Computed values

At the r²SCAN level, tetragonal InZnCu2Se4 (space group I-42m) shows an imaginary part of the interband dielectric function at 3 eV of 3.1 and an imaginary part of the interband dielectric function at 5 eV of 10.
At the AMSET (on r2SCAN's bands) level, rhombohedral InYSe3 (space group R3m) shows an electron mobility (μe) of the cell's absorber of 120.6 cm2/V·s and a hole mobility (μh) of the cell's absorber of 19.7 cm2/V·s.
At the r2SCAN+U level, orthorhombic Ti2MnSbO8 (space group Cmmm) (temperature: 300 K) shows a frequency at which the normalised accumulated lattice thermal conductivity reaches 50% of 110 cm^-1 and a frequency at which the normalised accumulated lattice thermal conductivity reaches 90% of 272 cm^-1.
According to MS1, chalcopyrite SnCdP2 (space group I-42d) has a formation energy per atom of -0.09 eV per atom. As measured, it has a formation enthalpy of -89.8 kJ/mol.
At the r²SCAN level, the (11-20) surface of K3(CO3)F (space group R-3c) (ending in 2 K over O) shows a surface energy σ of 0.33 J/m2.
At the r2SCAN+rVV10 level, triclinic ThIn2HgBr6 (space group P1) shows a N(EF) with SOC of 0.02 per eV per atom.
At the r²SCAN level, α-Al2SrO4 shows a refractive index for light polarized at θ = 21° from z and φ = 180° from x of 1.654, a nb of 1.660 and a refractive index for light polarized at θ = 69° from z and φ = 0° from x of 1.664. Measurements on it find a refractive index of 1.663 (at 589 nm, greatest principal value).
According to r²SCAN, orthorhombic Pt6IrFe2 (space group Fmmm) has a mean Bader basin volume V_Bader of Fe of 9.3 Å^3, a mean Bader basin volume V_Bader of Ir of 15.3 Å^3 and a mean Bader basin volume V_Bader of Pt of 16.3 Å^3.
According to r²SCAN, Sb4Al3PAs6 (space group R3m) has a mean atomic volume of 30.2 A^3/atom.
At the r²SCAN level, orthorhombic Au6Pd5Mg (space group Cmmm) shows a ρλ product along the least favorable axis of 16.8 ×10⁻¹⁶ Ω m².
At the r²SCAN level, monoclinic ordered CuGeAs0.5P1.5 (space group C2) (temperature: 600 K) (remark: metallic, and in good metals electrons carry most of the heat; the lattice part leaves out scattering by electrons, so may be too high) shows a κ_lat (a axis) of 7.7 W/m-K, a phonon thermal conductivity along b of 5.8 W/m-K and a lattice thermal conductivity along the c axis of 7.4 W/m-K.
At the r2SCAN+U level, triclinic V3RbCs2F12 (space group P-1) shows a net magnetization of 0.23 T.
At the r2SCAN+rVV10 level, AuSn(0001)/HfSi2(010), coincidence cell 2 shows a shortest interatomic distance across the interface of 2.47 angstrom.
At the r2SCAN with HSE06 band edges level, Pm on La's site in La2MoO6 (space group I41/acd) (in the growth that favours it most) (remark: further charges may be stable) shows a defect formation energy at the valence band maximum (q = +2) of -1.22 eV and a defect formation energy at the valence band maximum (q = 0) of 0.07 eV.
According to r²SCAN, tetragonal AlCdAu2Li4 (space group P-4m2) has a N(EF) with SOC of 0.30 per eV per atom.
According to r²SCAN, tetragonal Ru4ScB4 (space group I41/acd) has a mean net atomic charge of Sc from Bader analysis of 1.70 e, a mean net atomic charge of Ru from Bader analysis of -0.20 e and a mean net atomic charge of B from Bader analysis of -0.22 e.
According to HSE03, the (100) surface of SrPd2Al (space group Pmmn) (8.6 Å film) has a calculated band gap of 0.00 eV.
According to vdW-DF, K_Sr (10-fold site) in orthorhombic RuSrO3 (space group C2221) (1 in every 8 substituted) has a density of states N(E) averaged over approximately EF ± 0.4 eV of 0.597 states/eV per atom.
According to MVS, monoclinic C6N4 (space group P21/c) (+0.8% (010) biaxial strain) has an electron effective mass m* of 1.44 m0.
At the r²SCAN level, BaMgCu2 (space group R-3m) shows a bandwidth of hyperbolic dispersion of 0.00 eV and an avg. Im ε_inter for λ from 800 to 2500 nm of 25.
At the GGA-PBEsol level, tetragonal HfO2 (space group P42/nmc) (+4.5% [001] uniaxial strain) shows a min. optical phonon freq. at Γ (imag. as negative) of 51.20 cm^-1.
At the r²SCAN level, orthorhombic MnTiSi2(010) surface (space group Pbam) (top layer half a plane of Mn, then 2 Ti) shows a surface energy σ of 2.07 J/m2.
At the rVV10 level, trigonal WTe2O8 (space group P-3m1) shows a formation energy per atom of -1.18 eV per atom.
According to r²SCAN, monoclinic BaS3O9 (space group P21) (remark: signs depend on the cell's orientation) has a r22 Pockels coefficient of 2.72 pm/V, a r32 Pockels coefficient of -2.67 pm/V, a r43 Pockels coefficient of -1.80 pm/V, a r61 Pockels coefficient of 1.67 pm/V, a r12 Pockels coefficient of 0.94 pm/V and a r41 Pockels coefficient of -0.79 pm/V.
At the r²SCAN level, Pt6ZnGa8 (space group R-3) shows an elastic stiffness constant C11 of 214 GPa, an elastic stiffness constant C12 of 118 GPa, an elastic stiffness constant C13 of 127 GPa, an elastic stiffness constant C33 of 253 GPa, an elastic stiffness constant C44 of 51.1 GPa and an elastic stiffness constant C14 of -0.2 GPa.
According to r2SCANh, triclinic Mg2Ga2C5N10 (space group P-1) has a calculated band gap of 3.99 eV.
According to DD-r2SCANH, NbOBr2 (space group C2/m) has a calculated band gap of 1.99 eV.
At the r2SCAN+U level, Ba4LaMn3O12 (space group R-3m) (at 300 K) shows a 50% quantile of the κL-weighted phonon frequency distribution for a 100 nm grain size of 66 cm^-1 and a 90% quantile of the κL-weighted phonon frequency distribution for a 100 nm grain size of 304 cm^-1.
According to r2SCAN+U, orthorhombic Li2CoPO4F (space group Pnma) has a mean net atomic charge of Li from Bader analysis of 0.92 e, a mean net atomic charge of Co from Bader analysis of 1.46 e, a mean net atomic charge of P from Bader analysis of 3.87 e, a mean net atomic charge of O from Bader analysis of -1.58 e and a mean net atomic charge of F from Bader analysis of -0.85 e.
At the GGA-PBEsol level, V5Fe (space group Cmmm) shows a density of states N(E) averaged over approximately EF ± 0.2 eV of 0.987 states/eV per atom, a G_VRH of 56.66 GPa, a polycrystalline Young's modulus (Hill) of 156.5 GPa, a Voigt-Reuss-Hill Poisson ratio ν_VRH of 0.381, a polycrystalline longitudinal sound velocity of 6.485 km/s and a vt (polycrystal) of 2.846 km/s.
According to r²SCAN, hexagonal Ir3TmB2(11-21) surface (space group P6/mmm) (top layer half a plane of Ir, then TmIr2B2) has a surface energy σ of 1.99 J/m2.
At the r2SCAN+rVV10 level, V2S9 (space group C2/c) shows a calculated band gap of 1.22 eV.